Simulation summary

BiSc2As (No. 166)
functional: r²SCAN+rVV10
mass density: 6.65 g/cc
formation energy ΔE_cp relative to the most competing phases: 27 meV per atom
cohesive energy E_c: 4.72 eV/atom
DOS at E_F: 0.19 per eV per atom

ScNa2O2F (No. 164)
functional: BEEF-vdW
total magnetic moment per atom: 0.00 Bohr magnetons per atom